Computed values

When GaIr₄Fe₃ (Im-3m) is calculated with r2SCAN, the largest atomic magnetic moment is 3.36 Bohr magnetons, the saturation magnetic polarisation J_s is 0.00 T, the absolute spin polarisation at the Fermi level is 0.00 % and the energy by which FM order is favored over the best competing order is -134 meV per magnetic atom. When In2CS (P-4m2) is calculated with PBEsol, the calculated energy gap is 0.42 eV. We ran r2SCAN on CuCdPu2O8 (Cmmm) and found that its hole effective mass along the c axis is 2.3 m_0, its effective hole mass parallel to a is 16 m_0 and its hole effective mass along the b axis is 33 m_0. We ran r2SCAN on RuSrLiF₆ (P312) and found that its opposite-spin valence band edge below the VBM is 0.41 eV and its conduction band edge splitting ΔE_c between spin channels is 1.56 eV. When La2Ni3AuGe4 (P-4m2) is calculated with r2SCAN, the ε″ (interband, 0.5 eV) is 46, the ε″ (interband, 0.75 eV) is 36, the ε″ (interband, 1 eV) is 26, the ε″ (interband, 1.25 eV) is 22, the ε″ (interband, 1.5 eV) is 16 and the ε″ (interband, 2 eV) is 15. When Cr on the Cd site in CdRb₂CsH₅ (I4/mcm) (host decomposition products as atomic reservoirs) is calculated with r²SCAN with HSE06 band edges, the formation energy (E_F = E_g/2) is 1.26 eV. When monolayer hafnium diselenide/Ti₃C₂Cl₂ is calculated with r²SCAN+rVV10, the unrelaxed work of adhesion is 0.243 J/m², the vertical separation d_z at the interface is 3.39 Å, the work function Φ of the contact is 4.53 eV and the vacuum level shift on adding the 2D layer is 0.475 eV. We ran r2SCAN on Lu₂(CN₂)₃ (lutetium carbodiimide) (R-3c) and found that its C11 is 85.5 GPa, its C12 is 54.6 GPa, its C13 is 76.2 GPa, its C33 is 319 GPa, its C44 is 24.5 GPa and its C14 is 2.4 GPa. We ran PET-OMAD-S (machine-learned potential) on Zn₂PdBa (R-3m) (under biaxial strain of +3.6% in the (0001) plane) and found that its energy difference ΔE with respect to the unstrained lattice is 27.03 meV atom⁻¹ and its mean biaxial stress (tension positive) is 4.838 GPa. We ran r2SCAN on Nb₂PrRbO₇ (Imma) and found that its d_NN(Nb–O) is 1.77 Å, its d_NN(Pr–O) is 2.35 Å and its d_NN(Rb–O) is 2.89 Å. When cubic silicon (100) with a cubic potassium magnesium fluoride (100) overlayer, fit 2 is calculated with r²SCAN+rVV10, the work of separation W_sep is 0.342 J/m², the minimum atom–atom distance between film and substrate is 1.74 Å and the interfacial dipole is -0.616 eV. When CrLi₆O₅Br (I-4m2) is calculated with r²SCAN+U, the distance to the convex hull is 7 meV atom⁻¹ and the density ρ is 2.82 g/cc.